formula & symmetry & theory & cell volume V [Å³] & number of atoms in the cell \\
\hline
PtNiSn$_2$ & P-3m1 & PET-OMat-S (machine-learned potential) & 76.48 & 4 \\